Computed values

DFT (r2SCAN) run on Ca₂PtGeP₄ in P1 finished: net magnetic moment μ = 0.00 μB per atom
DFT (r2SCAN) run on NaPd₆Si₄ in P-6m2 finished: mean net atomic charge of Na from Bader analysis = 0.82 e, mean net atomic charge of Pd from Bader analysis = -0.53 e, mean net atomic charge of Si from Bader analysis = 0.59 e
r²SCAN shifted to the HSE06 gap run on Nd₃EuO₄Cl₄ in Pmm2 finished: refractive index at 589 nm for light polarized along a = 2.04, n_b(589 nm) = 1.99, refractive index n in the crystallographic c direction at λ = 589 nm = 1.92
DFT (r2SCAN) run on HfCoCuAl in P-3m1 finished: density of states at the Fermi level with spin-orbit coupling = 0.49 per eV per atom, cohesive energy including spin-orbit coupling = 4.91 eV per atom